Computed values

Within r²SCAN, cubic Lu4Ru7Ge6 [Im-3m, #229] is found to have an ε2^inter(3 eV) of 21 and an ε2^inter(5 eV) of 12.
Within EAM (force field), the (010) orthorhombic Ta4Pd surface [Fmmm, #69] (6.7 Å slab) is found to have a surface energy γ of 1.85 J/m^2.
Within r²SCAN with spin–orbit coupling, holes in topaz (Al2SiO4F2) is found to have a Seebeck coefficient S at T = 600 K and doping concentration 1e+18 cm⁻³ of 729 uV/K, a Seebeck coefficient S at T = 600 K and doping concentration 1e+19 cm⁻³ of 530 uV/K, a Seebeck coefficient S at T = 600 K and doping concentration 1e+20 cm⁻³ of 333 uV/K and a Seebeck coefficient S at T = 600 K and doping concentration 1e+21 cm⁻³ of 148 uV/K.
cubic Ca2Sb2O7 [Fd-3m, #227] was studied in r²SCAN, where its upper limit of the phonon spectrum equals 830 1/cm, its arithmetic mean of the phonon frequencies equals 373 1/cm, its Debye characteristic temperature from the first moment of the phonon spectrum equals 715 K, its largest phonon DOS gap equals 61 1/cm, its zero-point energy correction equals 69.3 meV/atom and its constant-volume specific heat capacity at 298 K equals 0.475 J/(g K).
tetragonal Ag2CdO4 [I41/a, #88] was studied in r²SCAN, where its ε_inf equals 8.78, its lattice contribution to the static dielectric constant equals 4.75, its refr. index equals 2.96, its birefringence magnitude equals 0.509, its reflectance R (hν < Eg) equals 0.245 and its electronic polarizability αe equals 14.9 Å³ per formula unit.
A dilute Bi solute in orthorhombic NbNiP [Pnma, #62] was studied in r²SCAN (remark: it replaces P), where its solution energy at the solubility limit equals 2.96 eV and its solute-induced volume change equals 15.2 Å³ per solute atom.
Within HSE06, PbCd2Se3 [P21/m] is found to have a computed smallest valence-to-conduction band gap at the same k-point of 1.542 eV.
Within HSE06 with spin–orbit coupling, electrons in rhombohedral CdAl4Sb4S [R3m, #160] is found to have a maximum S²σ/τ at 600 K of 13 ×10¹⁰ W/(m K² s) and a maximum S²σ/τ at 900 K of 30 ×10¹⁰ W/(m K² s).
monoclinic Au2Co2TeO6 [C2/m, #12] (+3% biaxial strain parallel to (010)) was studied in HSE06, where its computed energy gap equals 1.09 eV.
Zn(0001) on Y2Si2O7(110) (thortveitite structure) was studied in r²SCAN+rVV10, where its interfacial spacing d equals 2.41 Å.
triclinic YVSeS3 [P-1, #2] was studied in r²SCAN+rVV10, where its valence band DOS mass equals 3.4 mₑ, its valence-band effective DOS at 300 K equals 1.6e+20 per cm³ and its valence-band separation Ev1 − Ev2 equals 0.26 eV.
trigonal CuGa15S16 [P3m1, #156] was studied in HSE06+D3, where its volumetric mass density equals 4.05 g/cc.
Within HSE06, monoclinic PmTiO3Cl [C2/m, #12] is found to have a volume per atom of 15.7 Å3/atom.
Within r²SCAN+rVV10, triclinic C9H8ClN9O6 [P-1, #2] is found to have a hull distance of 557 meV/atom, an atomization energy per atom of 4.58 eV/atom and a volumetric mass density of 1.80 g/cc.
hexagonal Hf4ZnGaC2 [P-6m2, #187] was studied in r²SCAN, where its color coordinate L* equals 70, its colour parameter a* equals 7, its CIELAB b* (+ yellow, − blue) equals 1 and its C* (CIELAB color) equals 7.
Within HSE06+D3(BJ), orthorhombic VOBr [Pmmn, #59] is found to have a largest local spin magnetic moment μ_spin of 1.881 μ_B.
Within HSE06, triclinic UTe2Br2 [P-1, #2] is found to have a computed Eg^dir of 1.53 eV.
triclinic C22H18CuLu2N2O18 [P-1, #2] was studied in r²SCAN+rVV10, where its C11 equals 37.4 GPa, its C12 equals 13.5 GPa, its C13 equals 23.1 GPa, its C22 equals 33.2 GPa, its C23 equals 14.0 GPa and its C33 equals 40.5 GPa.
monoclinic Ca2PCl [C2/c, #15] was studied in r²SCAN+rVV10, where its valence-band separation Ev1 − Ev2 equals 0.12 eV.
Within PBEsol, monoclinic Zr2CoGe2 [C2/m, #12] is found to have an electronic DOS in a window of about ±0.4 eV centered on the Fermi energy of 0.676 states/eV per atom, an arithmetic mean of the Voigt and Reuss shear moduli of 72.26 GPa, an aggregate Young's modulus Y (VRH) of 188.1 GPa and a Poisson's ratio νH in the Hill approximation of 0.302.
Mg2NbN3 [C2/c] was studied in r²SCAN, where its C11 equals 282 GPa, its C12 equals 99.0 GPa, its C13 equals 78.7 GPa, its C22 equals 209 GPa, its C23 equals 136 GPa and its C33 equals 287 GPa.
monoclinic Tl2Cu3PdF12 [C2, #5] was studied in r²SCAN+U, where its hull distance equals 28 meV/atom, its volumetric mass density equals 5.49 g/cc and its formation energy with SOC equals -1.810 eV/atom.
tetragonal Ca2CuO2Cl2 [I4/mmm, #139] (calculated at 300 K) was studied in r²SCAN, where its median group velocity of heat-carrying phonons along the direction of lowest thermal conductivity equals 1.6 km/s and its τ_median of heat carriers along the axis of smallest κ equals 1.6 ps.
Within r²SCAN, tetragonal ScZrTi2Sb2 [I4mm, #107] is found to have a NN Ti–Ti separation of 2.85 Å, a NN Ti–Sb separation of 2.87 Å, a NN Sc–Sb separation of 2.92 Å and a NN Zr–Sb separation of 2.92 Å.
Experimentally, ZrC (Fm-3m) has a formation enthalpy of -197 kJ/mol (cubic). Within optB88-vdW, cubic ZrC is found to have an E_form of -0.97 eV/atom.
tetragonal RhZn2Al [I4/mmm, #139] was studied in r²SCAN, where its ε2^inter(0.5 eV) equals 7.0, its ε2^inter(0.75 eV) equals 6.1, its ε2^inter(1 eV) equals 9.1, its ε2^inter(1.25 eV) equals 17, its ε2^inter(1.5 eV) equals 14 and its ε2^inter(2 eV) equals 13.
Holes in wadeite-type Rb2TiSi3O9 was studied in HSE06 with spin–orbit coupling, where its Seebeck coefficient S at T = 900 K and doping concentration 1e+18 cm⁻³ equals 856 uV/K, its Seebeck coefficient S at T = 900 K and doping concentration 1e+19 cm⁻³ equals 658 uV/K, its Seebeck coefficient S at T = 900 K and doping concentration 1e+20 cm⁻³ equals 460 uV/K and its Seebeck coefficient S at T = 900 K and doping concentration 1e+21 cm⁻³ equals 262 uV/K.
Within r²SCAN+U, trigonal PbFeNpO6 [P-31c, #163] is found to have an occupation n_6d per Np atom of 1.7, a VBM-referenced center of mass of the occupied Np 6d partial DOS of -4.17 eV, an occupation n_5f per Np atom of 3.5, a VBM-referenced center of mass of the occupied Np 5f partial DOS of -2.61 eV, an occupation n_2p per O atom of 4.7 and a VBM-referenced center of mass of the occupied O 2p partial DOS of -2.90 eV.
a Pb(001)/ZrC(110) (rock salt structure) stack was studied in r²SCAN+rVV10, where its interfacial spacing d equals 2.04 Å.
Within PBEsol, monoclinic TiSb3P [Pm, #6] (+2% [010] uniaxial strain) is found to have a volume per atom of 23.6 Å3/atom.
monoclinic C8H4Cu3N7 [C2/c, #15] was studied in r²SCAN+rVV10, where its C46 equals 6.3 GPa.
Within r²SCAN+rVV10, triclinic C3H5N5O6 [P-1, #2] is found to have a C45 of 0.5 GPa, a C46 of 3.9 GPa and a C56 of 5.7 GPa.